[r²SCAN] monoclinic SnPb2SeTe2 [C2, monoclinic]: volume per atom = 32.5 Å³ per atom
[r²SCAN] monoclinic GaBiO3 [Cm, monoclinic]: highest polar LO phonon frequency = 698 cm^-1
[r²SCAN] Fe3Co2 [R-3m]: interband contribution to ε2 at 3 eV = 17, interband contribution to ε2 at 5 eV = 5.2
[HSE06 + SOC] monoclinic Al2GaSb3 [Cc, monoclinic], p-type carriers: thermopower at 300 K for a doping level of 1e+18 cm⁻³ = 418 uV/K, thermopower at 300 K for a doping level of 1e+19 cm⁻³ = 228 uV/K, thermopower at 300 K for a doping level of 1e+20 cm⁻³ = 76 uV/K, thermopower at 300 K for a doping level of 1e+21 cm⁻³ = 27 uV/K
[r²SCAN] tetragonal ZnNiBa4 [P4/mmm, tetragonal]: lowest optical phonon frequency at Γ (imaginary shown as negative) = 19.17 cm^-1
[r2SCAN+rVV10] amorphous As19Si18Sb5Se58 (remark: a learned potential made the glass): density = 3.906 g/cm3, E = 13.754 GPa, average coordination number = 2.607, bond length (mean) = 2.382 Å, ΔEf = -0.240 eV atom⁻¹
[r2SCAN+rVV10] tetragonal BiVTi [I4/mmm, tetragonal]: magnetic moment = 0.00 μB per atom
[r²SCAN] tetragonal ordered Ba0.25Sr0.75NiSi [I4mm, tetragonal]: volume per atom = 24.5 Å³ per atom